Calculated properties

- cubic SnNi4Sc (space group F-43m): DFT (r2SCAN) EFG tensor eigenvalue Vzz for Sc 0.00 ×10²¹ V/m², EFG tensor eigenvalue Vzz for Ni -4.81 ×10²¹ V/m², electric field gradient asymmetry η at the nickel nucleus 0.00, Ni NQCC (absolute value) 18.9 MHz, highest Ni NQR frequency 9.43 MHz, EFG tensor eigenvalue Vzz for Sn 0.00 ×10²¹ V/m²